Compound, Symmetry, System, Method, Result
Sr4VMoO8, C2/m, -, hybrid DFT (HSE06), ε∞ 5.22; optical index n 2.28; linear birefringence 0.473; optical reflectivity at photon energies below Eg 0.153; electronic contribution to the polarizability 26.9 Å³ per formula unit
wurtz-stannite Cu₂ZnSiS₄, -, +1.5% axial strain in the [010] direction, DFT (r2SCAN), effective mass of electrons 0.25 m_0
MgMn₄P₂, Cmmm, -, DFT (r2SCAN), lightness (L*) 73; a* value 6; CIE b* 4; C* value in CIELAB color space 7
HfCoZn₁₁, C2/m, -, DFT (r2SCAN), magnetic moment 0.09 μ_B/atom